First-principles data

* a-Sb9Si15Te76: r²SCAN+rVV10 (remark: a learned potential made the glass) harmonic heat capacity (100 K) 0.170 J/(g K), harmonic heat capacity (150 K) 0.191 J/(g K), harmonic heat capacity (200 K) 0.202 J/(g K), harmonic heat capacity (250 K) 0.209 J/(g K), harmonic heat capacity (300 K) 0.212 J/(g K), harmonic heat capacity (400 K) 0.217 J/(g K)
* amorphous In70Si21Zn9 oxide: r²SCAN+rVV10 (remark: a learned potential made the glass) harmonic heat capacity (100 K) 0.180 J/(g K), harmonic heat capacity (150 K) 0.261 J/(g K), harmonic heat capacity (200 K) 0.324 J/(g K), harmonic heat capacity (250 K) 0.371 J/(g K), harmonic heat capacity (300 K) 0.406 J/(g K), harmonic heat capacity (400 K) 0.453 J/(g K)
* amorphous Si91H9 at 2.272 g/cm³: r²SCAN+rVV10 (remark: a learned potential made the glass) harmonic heat capacity (100 K) 0.302 J/(g K), harmonic heat capacity (150 K) 0.472 J/(g K), harmonic heat capacity (200 K) 0.600 J/(g K), harmonic heat capacity (250 K) 0.689 J/(g K), harmonic heat capacity (300 K) 0.751 J/(g K), harmonic heat capacity (400 K) 0.825 J/(g K)
* a-Sb23Se10Te67: r²SCAN+rVV10 (remark: a learned potential made the glass) harmonic heat capacity (100 K) 0.174 J/(g K), harmonic heat capacity (150 K) 0.190 J/(g K), harmonic heat capacity (200 K) 0.196 J/(g K), harmonic heat capacity (250 K) 0.199 J/(g K), harmonic heat capacity (300 K) 0.201 J/(g K), harmonic heat capacity (400 K) 0.203 J/(g K)